Calculated properties

Compound  Space group  Functional  Result
RhCoSc2  P4/mmm  r2SCAN  mean interband ε2 from 800 to 2500 nm 33
InBiS2  R3m  PET-OMAD-S (machine-learned potential)  shear modulus (Hill average) 15.95 GPa; Young's modulus (Hill average) 41.87 GPa; elastic constant C11 56.90 GPa; elastic constant C12 25.42 GPa; elastic constant C13 27.19 GPa; elastic constant C33 62.86 GPa
La11Ni4Ge6  C2/m  r2SCAN  reflectance (450 nm) 48 %; reflectance (550 nm) 49 %; reflectance (633 nm) 50 %; reflectance (650 nm) 50 %
WC(10-10) covered by Nb6C5(11-1)  -  r2SCAN+rVV10  work of separation 3.64 J/m²; shortest distance across 1.41 Å; contact potential -1.11 eV